Calculated properties

GaSc₃N₄ in C2/m, no. 12
functional: PBEsol
volume of the conventional unit cell: 172.1 Å³
number of formula units Z: 2

MoGeO₄ in Pmmm, no. 47
functional: CHGNet 0.3.0 (machine-learned potential)
volume of the conventional unit cell: 133.0 Å³
number of atoms in the cell: 12